Simulation summary

Task: estimate the r2SCAN result for tetragonal PrCdAsO (P4/nmm, #129).
Answer: conduction-band effective mass parallel to the ab plane 0.47 m_0 and electron m* (∥ c) 0.46 m_0

Task: estimate the r2SCAN+D3(BJ) result for orthorhombic ZnBiCl (Cmcm, #63).
Answer: lowest q = 0 optical phonon frequency ν$_{opt}$ (minus sign if imaginary) 20.27 cm-1